Calculated properties

Calculations on CsRbF2 (Fd-3m) with r²SCAN yield a cell volume (64 atoms) of 1580 Å³. Calculations on Li2MgH4 (Cmmm) with r²SCAN yield a cell volume (14 atoms) of 141.5 Å³. Calculations on AuBi3 (Pm-3m) with r²SCAN yield a cell volume (Z = 1) of 111.4 Å³ and a volume per atom of 27.85 Å³. Calculations on Ta3VRh4 (I4/mmm) with LDA yield a cell volume of 233.1 Å³ and a number of formula units Z of 2. With PET-MAD-S 1.6 (machine-learned potential), we obtain for Zr6AgGa (Pm-3) a cell volume of 168.9 Å³ and a number of atoms in the cell of 8. With r²SCAN, we obtain for YPdSn (Pnma) a cell volume of 264.7 Å³, a number of atoms in the cell of 12 and a volume per atom of 22.06 Å³. Calculations on CdN3 (P21/c) with r2SCAN+D3(BJ) yield a cell volume (16 atoms) of 235.8 Å³. With r²SCAN, we obtain for M'-lutetium tantalate (P2/c) a cell volume of 142.7 Å³, a number of formula units Z of 2 and a volume per atom of 11.89 Å³. Calculations on AgPS (Pnma) with r2SCAN+rVV10 yield a cell volume (Z = 4) of 245.2 Å³. Calculations on VNb3C2N2 (P4/mmm) with PBEsol yield a cell volume of 82.32 Å³ and a number of atoms in the cell of 8. Calculations on Pb2SeTe (P4/nmm) with LDA yield a cell volume of 242.1 Å³ and a number of formula units Z of 2. With HSE06, we obtain for Y4Ag2ZnGa (R-3m) a cell volume (hexagonal axes) of 570.4 Å³, a number of formula units Z of 3 and a volume per atom of 23.77 Å³.